| crystal | space group | method | remark | result |
|---|---|---|---|---|
| monoclinic lanthanum calcium borate | C2 | r²SCAN | signs depend on the cell's orientation | r$_{63}$ 0.14 pm/V; r$_{41}$ 0.12 pm/V |
| tetragonal BaAgSF | P4/nmm | r²SCAN | - | principal EFG component V$_{zz}$ at the S site 2.51 ×10²¹ V/m²; S quadrupolar asymmetry parameter η$_{Q}$ 0.00; size of the S NMR quadrupolar coupling C$_{Q}$ 4.20 MHz; highest pure quadrupole resonance frequency of sulfur 2.10 MHz; principal EFG component V$_{zz}$ at the F site 0.76 ×10²¹ V/m²; F quadrupolar asymmetry parameter η$_{Q}$ 0.00 |
| cubic HfZrRuIr | F-43m | r²SCAN | - | CIELAB lightness 73; redness (a*) 0.00; CIE 1976 b* coordinate 1; chroma C* 1 |
| orthorhombic SrCaAg$_{3}$ | Cmcm | r²SCAN | - | real part of the dielectric function at 633 nm -10; ε″(633 nm) 10 |